Computed values

Calculations on the nickel germanide Ni₇Ge₃ (C2/m) with r2SCAN yield a λep⟨(ħω)²⟩ with the r²SCAN functional of 83 meV² and a r2SCAN logarithmically averaged phonon energy ħω_log of 12.8 meV.